Compound; Space group; Case; Method; Remark; Heat of formation [eV per atom]
WFe3Pd12 intermetallic; P4/mmm; -; r2SCAN; -; -0.1
CuAl5Se8; C2; -; r2SCAN; -; -0.9
La2FeGaO6; P21/c; -; r²SCAN+U; -; -2.9
Pb3GeSn2; P3m1; -; LAK; doubtful: it includes the strain energy of another functional's geometry; 0.1
ScPtAl5 intermetallic; P4/mmm; -; r2SCAN; -; -0.7
TaSc2Ru3 intermetallic; P4/mmm; -; r2SCAN; -; -0.7
CaIrCoSi2; I-4m2; -; LAK; -; -0.7
C17H11BCl2F2N2O2; P-1; -; r²SCAN+rVV10; -; -0.4
NaTl2Rh3F12; R-3m; -; r2SCAN; -; -2.0
V4Mo3O19 (vanadium molybdenum oxide); P2_1/m; spin-paired calculation; r²SCAN+rVV10; -; -2.3
TaMoTe4 (tantalum molybdenum telluride); Pmn2_1; -; r²SCAN+rVV10; -; -0.4
RaAt2; Fm-3m; -; r2SCAN; -; -1.8
Rh2TiSn intermetallic; I4/mmm; -; vdW-DF-cx; -; -0.8
Ce7Ni3; P63mc; -; r²SCAN+D3; it relaxed far from the starting structure; -0.1
Cs4MgCl6; R-3c; -; r²SCAN+rVV10; -; -2.3
Rb2Hg2Bi intermetallic; Immm; -; r²SCAN+rVV10; -; -0.4
AgZn2InTe4 (silver zinc indium telluride); I-42m; -; HSE06; -; -0.5
VWSb; I4/mmm; -; r²SCAN+rVV10; -; 0.0
Cs2TlHCl6; I4mm; -; r²SCAN+rVV10; -; -1.5
Cu3NbSeTe3; R3m; -; HSE06; -; -0.5
AlTiO3 (aluminum titanium oxide); C2; -; r²SCAN+U; -; -3.2
KPdI6 (potassium palladium iodide); C2/m; -; r²SCAN+rVV10; -; -0.4
ordered Mg0.2Cd0.8O; P3m1; -; r2SCAN; -; -1.5
CsAg2GaF6 (cesium silver gallium fluoride); R-3; -; r2SCAN; -; -2.2
ordered Zr0.75Hf0.25Al2; P3m1; -; MACE-MPA-0 (machine-learned potential); -; -0.5
Zr2IrPtCu2Al2; P-4m2; -; r²SCAN+SOC; doubtful: it includes the strain energy of another functional's geometry; -0.7
BaSr3ZnAu intermetallic; Pmm2; -; AM05; doubtful: it includes the strain energy of another functional's geometry; -0.2
La2SnO5 (lanthanum tin oxide); P2_1/c; -; r²SCAN+rVV10; -; -3.1
Ag2Zn7Al2 intermetallic; C2/m; -; r2SCAN; -; 0.0
Ta4CoP; P4/mcc; -; r2SCAN; -; -0.5
V8Ir intermetallic; I4/mmm; -; SevenNet-l3i5 (machine-learned potential); -; -0.1
CuMg30MnO32; P4/mmm; -; r²SCAN+U; -; -2.9